Calculated properties

With r2SCAN with spin–orbit coupling, we obtain for Ca₂PdF₆ in Cmce (remark: The undoped crystal's own electrons and holes change the coefficient by 10 μV/K or more up to 10¹⁸ per cm³ at 900 K, and the second set's often at heavier doping and lower temperature too. Those values hang on the gap, and on giving electrons and holes the same relaxation time. r2SCAN usually makes a gap too narrow. HSE06 gives these bands a gap of 3.76 eV; The holes are so heavy that they may hop rather than move in bands, which the calculation assumes) an equilibrium electron-hole pair density of the undoped crystal at 900 K of 1.1e+17 cm⁻³. With r2SCAN+rVV10, we obtain for a Te₃SeO₈(100) slab in P-1 (top layer O, then O, a half-occupied layer of Te and SeO, from the bulk band edges) a CBM depth below vacuum of 3.1 eV. With r2SCAN+rVV10, we obtain for C₆H₅BrN₂O₂ in Pna2₁ a conduction-band density-of-states effective mass of 9.5 m_e, a N_c at 300 K of 7.4e+20 cm⁻³, an energy separation between the two lowest conduction bands of 0.00 eV, a m_h of 4.7 m_e, a DOS effective mass m*_DOS (holes) of 7.1 m_e and a N_v at 300 K of 4.8e+20 cm⁻³. Calculations on Fe₅Si₃O₁₂ in Cc with r2SCAN+U yield a Fe 3d electron count per atom (filled states) of 5.9, a centre of gravity of the occupied Fe 3d states with respect to the top of the valence band of -4.57 eV, a Si 3p electron count per atom (filled states) of 0.9, a centre of gravity of the occupied Si 3p states with respect to the top of the valence band of -5.63 eV, an O 2p electron count per atom (filled states) of 5.2 and a centre of gravity of the occupied O 2p states with respect to the top of the valence band of -4.12 eV. Calculations on an YPt₂Al(11-20) slab in R-3m (6.5 Å film) with DFT-r2SCAN yield a work function φ of 4.1 eV. With r2SCAN+U, we obtain for Y₂AlVO₆ in P2₁/c a magnetic moment of 0.0 μ_B/atom. With r2SCAN+SOC, we obtain for a (11-20) film of Y2C (about 7 Å thick, with Sc for the outermost Y) a density of states within about 0.2 eV of the Fermi energy of 0.960 states/eV per atom. With DFT-HSE06, we obtain for MgZnNa₄Si₂Se₈ in Amm2 (remark: doubtful: it includes the strain energy of another functional's geometry) a ΔH_mix relative to MgNa₂SiSe₄ (I-42m) and ZnNa₂SiSe₄ (I-42m) of 1.338 meV per atom. Calculations on RuIn₃ in P4₂/mnm (+2.4% uniaxial strain along [110], other dimensions held) with DFT-PBEsol yield a calculated VBM–CBM gap of 0.2 eV. Calculations on RbDy2AlO5 in R32 with DFT-r2SCAN yield an atomic volume of 15 Å3/atom. With r2SCAN+rVV10, we obtain for melt-quenched amorphous Al₂O₃–HfO₂–ZrO₂–SiO₂ (46 mol% Al₂O₃, 23.4 mol% HfO₂, 23.4 mol% ZrO₂, 7.3 mol% SiO₂) (remark: a learned potential made the glass) a mass density of 4.773 g/cm³, a Young's modulus of 146.757 GPa, a mean coordination of the cations of 5.158, a mean nearest-neighbour bond distance of 1.926 Å and an energy of formation from the elements of -3.366 eV per atom. With r2SCAN+rVV10, we obtain for amorphous As50Sb14Se36 (remark: a learned potential made the glass; this method failed its lab check; its conductivities tend to be low) an Allen–Feldman thermal conductivity κ_AF at T = 100 K of 0.132 W/mK, an Allen–Feldman thermal conductivity κ_AF at T = 150 K of 0.139 W/mK, an Allen–Feldman thermal conductivity κ_AF at T = 200 K of 0.143 W/mK, an Allen–Feldman thermal conductivity κ_AF at T = 250 K of 0.144 W/mK, an Allen–Feldman thermal conductivity κ_AF at T = 400 K of 0.146 W/mK and an Allen–Feldman thermal conductivity κ_AF at T = 500 K of 0.146 W/mK.